First-principles data

ZnV4(PO4)6 in P-1 was studied in r²SCAN+U, where its conventional cell volume equals 401.5 Å³ and its number of atoms in the cell equals 35.
Within r2SCAN, In$_2$Ga$_2$BAs$_5$ in #5 is found to have a unit-cell volume (Z = 4) of 917.3 Å³.
Within r²SCAN+rVV10, Ag$_2$SnTe$_2$Se in #36 is found to have a unit-cell volume (24 atoms) of 743.5 Å³ and a volume per atom of 30.98 Å³.
Within PBEsol, Sc$_7$Rh$_2$Te$_2$ in #44 is found to have a cell volume V of 468.2 Å³ and a number of atoms in the cell of 22.
Within rVV10, beta-NaFeO2-type lithium thiogallate is found to have a conventional cell volume (Z = 4) of 325.9 Å³.
Within PBEsol, wurtzite InN in P63mc is found to have a cell volume V of 63.41 Å³ and a number of formula units Z of 2.
Ag4Sn in R-3m was studied in r²SCAN+rVV10, where its volume of the conventional unit cell (hexagonal axes, Z = 3) equals 280.2 Å³.
Within RPBE, Ba$_2$ZrSnO$_6$ in #225 is found to have a volume of the unit cell of 606.3 Å³ and a number of atoms in the cell of 40.